rSCAN run on Na₂CdF₆ (Fm3̄m, #225) (remark: doubtful: a missing or small moment may come from starting with too little spin, or none) finished: density of electronic states g(E) within roughly 0.2 eV on either side of the Fermi level = 0.751 states/eV per atom
hybrid DFT (HSE06) run on stannite CZGSe, Zn on the Cu site finished: donor level (+/0) above E_v = 0.93 eV, donor ionization energy (+/0) = 0.00 eV